DFT results

Within r2SCAN+U, RbVCl2F [P4/mmm] is found to have a unit cell volume (Z = 1) of 108.1 Å³.
Sc3In2B4 [No. 164] was studied in DFT (r2SCAN), where its unit cell volume (9 atoms) equals 129.3 Å³ and its volume per atom equals 14.37 Å³.